Simulation summary

Q: What does vdW-DF give for P3W2 [P-6m2]?
A: The unit-cell volume (Z = 1) is 82.79 Å³ and the volume per atom is 16.56 Å³.

Task: estimate the PET-OMAD-S (machine-learned potential) result for Ta4Pt4SiGe3 [Pm].
Answer: unit-cell volume 186.6 Å³, number of formula units Z 1 and volume per atom 15.55 Å³

Q: What does r2SCAN+rVV10 give for C9H14Br5Cu2N [P-1]?
A: The unit cell volume is 799.2 Å³ and the number of formula units Z is 2.

Task: estimate the r2SCAN result for Al12Mg16Sr [R3m].
Answer: unit cell volume (hexagonal axes) 1770 Å³, number of formula units Z 3 and volume per atom 20.35 Å³

Task: estimate the PBEsol result for LiS2Sn [R-3m].
Answer: unit cell volume (hexagonal axes, Z = 3) 226.5 Å³ and volume per atom 18.88 Å³

Task: estimate the MS-B86bl result for C3HfNbTa [Imm2].
Answer: unit cell volume (12 atoms) 138.1 Å³

Q: What does MS0 give for BaHfO6PtSr [Cm]?
A: The unit cell volume (Z = 2) is 266.8 Å³.

Q: What does r2SCAN+rVV10 give for Br6Cs2MgPb [Pmm2]?
A: The unit cell volume is 361.3 Å³ and the number of atoms in the cell is 10.

Task: estimate the PBE result for Mn3RhC [P-4m2].
Answer: unit cell volume 57.65 Å³, number of atoms in the cell 5 and volume per atom 11.53 Å³

Task: estimate the r2SCAN result for Co4GaMn3 [R-3m].
Answer: conventional cell volume (hexagonal axes, Z = 3) 282.0 Å³

Task: estimate the PBE result for FP2RbW [P4/mmm].
Answer: cell volume V 102.2 Å³ and number of atoms in the cell 5

Q: What does r2SCAN give for AcAlRhSi2 [I4mm]?
A: The conventional cell volume (Z = 2) is 196.2 Å³.